First-principles data

compound; space group; functional; min[E_CB2(k) − E_CB1(k)] for k near the CBM (HSE06, up to 5 eV) [eV]
monoclinic In3SbSe6; C2/m; HSE06; 0.02